Computed values

Be1 Os2 Ti2 (No. 139) by r2SCAN+rVV10 → unit cell volume 138.1 Å³, number of formula units Z 2
Ba4 Pd1 Pt3 Te4 (No. 5) by HISS → unit cell volume 695.6 Å³, number of formula units Z 2